Formula; Symmetry; Method; Result
Ga3AlNSb2As; Pm; hybrid DFT (HSE06); "cell volume 174.0 Å³; number of atoms in the cell 8"
wurtzite CdTe; -; Stillinger-Weber (force field); "conventional cell volume 137.7 Å³; number of formula units Z 2"
ε-Ti2N; P4_2/mnm, tetragonal; GFN1-xTB (tight binding); "unit-cell volume (Z = 2) 73.93 Å³; volume per atom 12.32 Å³"
C6H12PON3; R3m, rhombohedral; r2SCAN+D4; cell volume (hexagonal axes, 69 atoms) 538.2 Å³
Ni4Ga4SiGe; C2/m; DFT (LDA); "cell volume 258.5 Å³; number of formula units Z 2; volume per atom 12.93 Å³"
Nb3MoN4; Pm-3m; DFT (r2SCAN); "conventional cell volume 86.41 Å³; number of formula units Z 1"
orthorhombic TaBiO4; -; hybrid DFT (HSE06); unit-cell volume (24 atoms) 333.4 Å³
SnZn2Au2; I4/mmm, tetragonal; DFT (r2SCAN); "volume of the conventional unit cell (10 atoms) 187.2 Å³; volume per atom 18.72 Å³"